Computed values

| formula | symmetry | case | method | result |
|---|---|---|---|---|
| Sr₇Pd₄O₁₅ | Pc, No. 7 | - | r2SCAN + SOC | magnitude of the valence-band spin splitting 0.00 meV; energy separation of the spin-split conduction bands 0.00 meV |
| Nd₂HfS₅ | Pnma, No. 62 | - | r2SCAN | average second-order on-site IFC of Nd atoms 127 N/m; average second-order on-site IFC of Hf atoms 183 N/m; average second-order on-site IFC of S atoms 121 N/m |
| Na₅Pr₄Si₄O₁₆F | I4̄, No. 82 | P incorporated on the Si sublattice (PSi), in the growth that favours it most | r2SCAN with HSE06 band edges | E_form (EF at midgap) -0.50 eV |
| MgSiP₂ | Pna2₁, No. 33 | n-type carriers | r2SCAN + SOC | (S²σ/τ)_max at room temperature 27 ×10¹⁰ W/(m K² s); (S²σ/τ)_max at T = 600 K 59 ×10¹⁰ W/(m K² s); (S²σ/τ)_max at T = 900 K 77 ×10¹⁰ W/(m K² s) |